Ta₅Nb₃Pt₂ (space group Amm2); r²SCAN; unit cell volume: 348.4 Å³; number of formula units Z: 2
LiZrPdGa (space group F-43m); PET-OMAD-S+D3(BJ) (machine-learned potential); cell volume (16 atoms): 236.8 Å³
Ni₃Au₂Ga (space group Cmmm); GGA-PBEsol; unit cell volume (12 atoms): 157.0 Å³; volume per atom: 13.09 Å³
BaPbGe₂ (space group C2/m); PET-OMAD-S (machine-learned potential); unit cell volume: 658.3 Å³; number of atoms in the cell: 24
Al₃NP₂ (space group P3m1); r²SCAN; volume of the conventional unit cell: 101.1 Å³; number of atoms in the cell: 6
LaYSc2O6 (space group P4/mmm); MACE-MPA-0 (machine-learned potential); unit cell volume: 132.4 Å³; number of atoms in the cell: 10; volume per atom: 13.24 Å³
PbGeC₁₄ (space group Imm2); GGA-PBE; cell volume V: 262.8 Å³; number of formula units Z: 2
V₂IrC (space group R3m); r2SCAN+SOC; cell volume V (hexagonal axes, Z = 3): 136.6 Å³